{"formula": "fluorite-type PtGa2", "sg": "Fm-3m", "xc": "r2SCAN", "peak center of the strongest Raman line [1/cm]": 166}